CaP<sub>4</sub> (P2<sub>1</sub>/c), (001)-oriented surface, outermost layer a half layer of Ca, subsurface P, from the bulk band edges / r²SCAN / surface ionization potential: 3.56 eV
melilite-type Pb<sub>2</sub>ZnSi<sub>2</sub>O<sub>7</sub> / r²SCAN / valence-band separation E<sub>v1</sub> − E<sub>v2</sub>: 0.12 eV
hcp zinc metal (P6<sub>3</sub>/mmc), treated as non-magnetic / r²SCAN / heat of formation: 0.00 eV atom⁻¹
film of fcc Cu(111) on rhombohedral MgPSe<sub>3</sub>(0001) / r2SCAN+rVV10 / shortest film–substrate distance: 2.32 Å / interface dipole potential step ΔV: 0.0166 eV